Task: estimate the HSE06 + SOC result for holes in PbTe (P63/mmc).
Answer: Seebeck coefficient (1e+19 cm⁻³ doping, 300 K) 25 μV K⁻¹, Seebeck coefficient (1e+20 cm⁻³ doping, 300 K) 85 μV K⁻¹ and Seebeck coefficient (1e+21 cm⁻³ doping, 300 K) 63 μV K⁻¹

Task: estimate the r²SCAN+rVV10 result for Ni(111) deposited on IrSi(010).
Answer: interfacial spacing d 1.91 Å

Q: What does HSE06 hybrid DFT give for TaIr (Cmcm)?
A: The ΔHf is -0.8 eV/atom.

Q: What does HISS give for KBiF6 (P312)?
A: The calculated Eg (direct) is 7.152 eV.